Within DFT-r2SCAN, KFe$_2$Se$_3$ in Cmcm (remark: other calculations of this phase find no net moment) is found to have a total spin moment of 6.25 μB/formula unit.
Within r²SCAN+rVV10, Ag$_2$CdSiO$_4$ in I$\bar{4}$ is found to have a total spin moment of 0.00 μB/formula unit.